DFT results

| crystal | space group | case | functional | remark | result | expt. |
|---|---|---|---|---|---|---|
| CsSmMnSe<sub>3</sub> | Cmcm | - | r2SCAN+rVV10 | - | K<sub>0</sub> 27 GPa | - |
| 1L-GaSe/IrO<sub>2</sub>(110) interface | - | - | r2SCAN+rVV10 | - | W<sub>ad</sub> (unrelaxed) 0.416 J/m²; interfacial spacing 2.29 Å; WF of the contact 6.11 eV; vacuum-level shift ΔE<sub>vac</sub> upon sheet adsorption -0.479 eV | - |
| YAu<sub>2</sub> | I4/mmm | - | r2SCAN | - | relative increase in electrical resistivity with temperature at 300 K 0.35 % per K; ρ(77 K) 2.3 μΩ cm; lowest 8 nm nanowire resistivity among the three axes at 300 K 23 μΩ cm; current-weighted MFP at 300 K 15 nm; τ<sub>Drude</sub> (300 K) 18 fs; electronic thermal conductivity κ<sub>e</sub> at 300 K estimated using the Wiedemann-Franz law 67 W/(m K) | - |
| ScH<sub>2</sub>Br | R-3m | - | r2SCAN+rVV10 shifted to the HSE06 gap | - | refractive index extrapolated to infinite wavelength 2.78; clamped-ion dielectric permittivity ε(∞) 7.71; refractive index at a wavelength of 589 nm 2.41; Δn(λ → ∞) 0.590; optical anisotropy Δn (589 nm) 0.118; direct absorption onset at α = 1 μm⁻¹ 1.10 eV | - |
| BiZr<sub>2</sub>O<sub>2</sub>(01-11) surface | P-3m1 | - | r2SCAN+rVV10 | - | specific surface energy 0.69 J/m² | - |
| AuIn<sub>2</sub>Te<sub>4</sub> | P3m1 | - | r2SCAN+rVV10 | - | PDOS(E<sub>F</sub>) of gold 5d orbitals per eV per atom of Au 0.34; PDOS(E<sub>F</sub>) of indium 5s orbitals per eV per atom of In 0.016; PDOS(E<sub>F</sub>) of indium 5p orbitals per eV per atom of In 0.026; PDOS(E<sub>F</sub>) of tellurium 5s orbitals per eV per atom of Te 0.008; PDOS(E<sub>F</sub>) of tellurium 5p orbitals per eV per atom of Te 0.34 | - |
| α-ZnP<sub>2</sub> | - | electron trapped by its own lattice distortion | r2SCAN | no self-trapped carrier was found | trapping energy 0.00 eV | - |
| Na<sub>2</sub>PbNiF<sub>6</sub> | C2/m | - | HSE06 | - | largest sphere-integrated Ni moment magnitude 1.76 μ_B | - |
| Ba<sub>2</sub>FeSbO<sub>6</sub> | Fm-3m | at 300 K | r2SCAN+U | - | phonon thermal conductivity (κ<sub>ph</sub>) 7.0 W/(m K); κ<sub>lat</sub> without phonon-isotope scattering 7.1 W/(m K); lattice thermal conductivity κ<sub>L</sub> for 100 nm grains 4.7 W/(m K); lattice contribution to the thermal diffusivity 2.8 mm²/s; constant-volume volumetric heat capacity ρc_v 2.56 MJ/(m³ K); heat-capacity-weighted anharmonic linewidth-to-frequency ratio in percent 2.0 | - |
| pyrochlore Lu<sub>2</sub>Sn<sub>2</sub>O<sub>7</sub> | - | Cl substituting for O, site 8a at 0.12 0.12 0.12 | HSE06 | - | (−1/+1) transition level above the valence band 4.25 eV; (−1/+1) transition level below the conduction band 0.17 eV | - |
| ScTiCuGa | P4mm | - | PBEsol | - | lowest Γ-point phonon frequency excluding acoustic modes (imaginary reported as negative) 131.2 cm-1 | - |
| NiSeO<sub>3</sub> | C2/m | - | HSE06 | - | largest sphere-integrated Ni moment magnitude 1.70 μ_B | NiSeO3 (perovskite, Pnma): ordered moment 2.11 μB (for Ni, 2.3 K, neutron powder diffraction) |
| Mg2Sc6N | Fm-3m | - | r2SCAN | - | V/N 21.2 Å³/atom | - |
| LiYNiSi | F-43m | - | MACE-MPA-0 (machine-learned potential) | - | lowest Γ-point phonon frequency excluding acoustic modes (imaginary reported as negative) 166.3 cm-1 | - |
| cubic Sr₃AuN | Pm3̄m, cubic | - | TM | - | calculated energy band gap 0.00 eV | - |
| LuCuO2 | P63/mmc | - | r2SCAN | - | K<sub>0</sub> 136 GPa | - |
| RbAg<sub>3</sub>Cd<sub>4</sub>F<sub>12</sub> | Im-3 | - | HSE06 | - | calculated direct band gap 3.04 eV; calculated band gap with SOC 3.00 eV | - |
| Dy<sub>3</sub>S<sub>2</sub>Cl<sub>5</sub> | Pnma | at 300 K | r2SCAN | - | lattice contribution to the thermal conductivity along a within one grain of size 100 nm 1.1 W/(m K); single-grain lattice thermal conductivity κ<sub>l</sub> (b axis, 100 nm grain) 0.62 W/(m K); lattice thermal conductivity κ<sub>L</sub> of an individual 100 nm crystallite along the c axis 0.80 W/(m K) | - |
| NaAgCu<sub>2</sub>Zr<sub>2</sub>S<sub>6</sub> | Amm2 | 1 + 1 superlattice | PBEsol | - | formation enthalpy -1.04 eV per atom | - |
| Cu<sub>2</sub>IrAg | Pmmm | - | vdW-DF3-opt2 | - | N(E) within ~0.2 eV of E<sub>F</sub> 0.905 states/eV per atom; Fermi velocity averaged over the Fermi surface 3.503 10⁵ m/s | - |
| Ag5OF4 | I4/m | - | r2SCAN | elastically unstable | D<sub>calc</sub> 7.41 g/cm3 | - |
| VWO<sub>4</sub> | I4<sub>1</sub>md | - | r2SCAN+U | - | D<sub>calc</sub> 7.57 g/cm3; energy relative to competing phases 22 meV per atom | - |
| Cs<sub>4</sub>AcU<sub>3</sub>Se<sub>8</sub> | R-3m | - | r2SCAN+rVV10 | - | per-atom electron population of the occupied Cs(5p) states 6.0; barycentre of the filled part of the Cs 5p band referenced to the valence band edge E<sub>v</sub> -10.13 eV; per-atom electron population of the occupied Ac(6d) states 1.8; per-atom electron population of the occupied Ac(5f) states 0.4; barycentre of the filled part of the Ac 5f band referenced to the valence band edge E<sub>v</sub> -3.14 eV; per-atom electron population of the occupied U(6d) states 1.9 | - |
| α-NaFeO2-type SrHfN<sub>2</sub> | - | - | r2SCAN | - | V/N 14.3 Å³/atom | - |
| Ni<sub>3</sub>AuGa<sub>2</sub> | P4/mmm | - | r2SCAN | - | elastic constant C<sub>11</sub> 198 GPa; elastic constant C<sub>12</sub> 172 GPa; elastic constant C<sub>13</sub> 166 GPa; elastic constant C<sub>33</sub> 204 GPa; elastic constant C<sub>44</sub> 95.3 GPa; elastic constant C<sub>66</sub> 89.1 GPa | - |
| Rb<sub>2</sub>MoBr<sub>6</sub> | Fm-3m | - | r2SCAN+U+rVV10 | - | magnitude of the Mo quadrupole coupling constant 7.91 MHz; Mo NQR frequency ν<sub>NQR</sub> (highest line) 2.37 MHz; bromine electric field gradient (V<sub>zz</sub>) 25.0 ×10²¹ V/m²; electric field gradient asymmetry η at the bromine nucleus 0.33; magnitude of the Br quadrupole coupling constant 186 MHz; Br NQR frequency ν<sub>NQR</sub> (highest line) 94.9 MHz | - |
| Co<sub>3</sub>Ga<sub>2</sub>Ge<sub>2</sub>(101) surface | Immm | terminated by Ge over Co | r2SCAN | - | isotropic surface stress f (tensile positive) 3.0 N/m | - |
| Fm-3m SrSe(100)/P4<sub>2</sub>/mnm SnO<sub>2</sub>(100) stack | - | - | r2SCAN+rVV10 | - | W<sub>sep</sub> 0.541 J/m²; smallest cross-interface atomic separation 2.53 Å; interface dipole barrier -1.24 eV | - |
| BaAgBiSe<sub>3</sub> | P2<sub>1</sub>/m | - | r2SCAN + spin-orbit coupling | The undoped crystal's own electrons and holes change the coefficient by 10 μV/K or more up to 10¹⁸ per cm³ at 600 K and up to 10¹⁹ at 900 K, and the second set's often at heavier doping and lower temperature too. Those values, of which some even have their sign reversed, hang on the gap, and on giving electrons and holes the same relaxation time. r2SCAN usually makes a gap too narrow. HSE06 gives these bands a gap of 1.00 eV | intrinsic charge-carrier density (n<sub>i</sub>, 600 K) 2.5e+17 per cm³; intrinsic charge-carrier density (n<sub>i</sub>, 900 K) 3.3e+18 per cm³ | - |
| Ti<sub>4</sub>SnO<sub>10</sub> | P-1 | - | r2SCAN | - | G-modulus 103 GPa; Young's modulus E 264 GPa; ν 0.28; D<sub>calc</sub> 4.83 g/cm3; bulk modulus of elasticity 191 GPa; universal anisotropy 1.1 | - |
| SrLaAg<sub>10</sub> | Pmmm | - | r2SCAN | - | average Sr Bader charge 1.43 e; average La Bader charge 1.59 e; average Ag Bader charge -0.30 e | - |
| C<sub>8</sub>H<sub>10</sub>FeN<sub>4</sub>O<sub>6</sub>S<sub>2</sub> | P-1 | - | r2SCAN+rVV10 | - | net magnetization 0.13 Bohr magnetons per atom | - |